First-principles data

Crystal; Space group; Functional; Result
La7Ba2As3Se6; I4/mmm, tetragonal; DFT-r2SCAN; unit cell volume (Z = 2) 1097 Å³
TiOSe; F-43m, cubic; rSCAN; "unit cell volume 184.3 Å³; number of formula units Z 4"
CaBaLi2P2; P-3m1, trigonal; DFT-r2SCAN; "unit cell volume 132.5 Å³; number of formula units Z 1"
Ga3AlCa6As8; P1, triclinic; DFT (LDA); "volume of the conventional unit cell 414.3 Å³; number of formula units Z 1"
KNaCl2; R-3m, rhombohedral; DFT-PBEsol; "unit-cell volume (hexagonal axes) 311.3 Å³; number of formula units Z 3"
BaV2O8Se; Pnma, orthorhombic; r2SCAN+D4; unit cell volume (48 atoms) 668.6 Å³
C4H6CuO6; P21/c, monoclinic; r2SCAN+rVV10; unit cell volume (Z = 2) 302.6 Å³
Rb2TeO3 (rubidium tellurite); P21/c, monoclinic; DFT-r2SCAN; cell volume (24 atoms) 536.4 Å³
C49-titanium disilicide; -; DFT-r2SCAN; "cell volume 169.9 Å³; number of atoms in the cell 12"
face-centered cubic aluminum; -; DFT-PBEsol; volume of the unit cell (4 atoms) 64.97 Å³
fcc palladium; -; rSCAN; "unit cell volume 59.75 Å³; number of atoms in the cell 4"
Ag3RhMg4; Im-3m, cubic; DFT-r2SCAN; unit cell volume (Z = 2) 272.3 Å³
PtCd3; Pmmm; DFT-PBEsol; "conventional cell volume 72.80 Å³; number of atoms in the cell 4; volume per atom 18.20 Å³"
KCsSiF6; F-43m, cubic; PET-MAD-S 1.6 (machine-learned potential); "conventional cell volume 627.4 Å³; number of formula units Z 4; volume per atom 17.43 Å³"
GeSSe; Pccm, orthorhombic; DFT (LDA); "unit cell volume 296.2 Å³; number of atoms in the cell 12; volume per atom 24.68 Å³"
cubic K3Sb; Fm-3m; DFT-PBE; "unit cell volume 626.2 Å³; number of formula units Z 4; volume per atom 39.14 Å³"
CrTi3N4; Pm-3m, cubic; DFT-HSE06; "unit cell volume 73.62 Å³; number of formula units Z 1"
GaInPSb; Pmm2; MACE-MPA-0 (machine-learned potential); "unit cell volume 112.0 Å³; number of formula units Z 1"
HgAuMn; Amm2, orthorhombic; DFT-r2SCAN; "volume of the unit cell 227.4 Å³; number of formula units Z 4"
Sn3TiS3Se5; P3m1, trigonal; rVV10; "volume of the conventional unit cell (12 atoms) 297.4 Å³; volume per atom 24.79 Å³"
Al2Co3Ta; P4/mmm, tetragonal; N12; "volume of the conventional unit cell 72.08 Å³; number of formula units Z 1"
PbTlKI4; Cm, monoclinic; AM05; "unit cell volume (14 atoms) 614.5 Å³; volume per atom 43.89 Å³"
Cu4HfLi; F-43m, cubic; DFT-r2SCAN; unit cell volume (24 atoms) 325.7 Å³
La3Ge5; Cmcm, orthorhombic; DFT-r2SCAN; unit-cell volume (Z = 4) 766.1 Å³
Ga2In2P3Sb; Amm2, orthorhombic; PBEsol+D3(BJ); "unit-cell volume 383.8 Å³; number of atoms in the cell 16"
GaP (gallium phosphide); P63/mmc, hexagonal; GFN1-xTB (tight binding); volume of the conventional unit cell (Z = 2) 75.55 Å³
SrCaIr3Rh; R3m; PET-MAD-S 1.6 (machine-learned potential); "volume of the unit cell (hexagonal axes) 330.8 Å³; number of formula units Z 3"
RhRu2; P63/mmc, hexagonal; DFT-r2SCAN; "unit-cell volume 81.42 Å³; number of formula units Z 2"
GaAl5N4P2; P3m1; rMS-RPBEl; "unit-cell volume 162.9 Å³; number of formula units Z 1"
MgAgAs-type hafnium nickel tin; -; r2SCANh; volume of the unit cell (12 atoms) 223.1 Å³
Na2Ba4C12H7; P-3m1; r2SCAN+rVV10; "cell volume 354.8 Å³; number of formula units Z 1"
ilmenite-type magnesium metagermanate; -; MACE-MPA-0 (machine-learned potential); "conventional cell volume (hexagonal axes) 302.5 Å³; number of formula units Z 6; volume per atom 10.08 Å³"